r2SCAN meta-GGA run on Zr2Ga/3C-SiC(001) interface finished: interface energy = 1.40 J/m^2
r2SCAN+rVV10 run on K6Br3Cl2F in C2/m finished: K–F nearest-neighbor distance = 2.84 Å, K–Cl nearest-neighbor distance = 3.10 Å, K–Br nearest-neighbor distance = 3.17 Å
r2SCAN+U run on monoclinic Fe2ZrF8 in C2/m finished: average Fe Bader charge = 1.63 e, average Zr Bader charge = 2.90 e, average F Bader charge = -0.77 e
r2SCAN+rVV10 run on triclinic C12H14N2O in P-1 finished: energy above hull (E_hull) = 160 meV per atom, crystal binding energy relative to isolated atoms = 4.87 eV per atom, mass density = 1.35 g/cm^3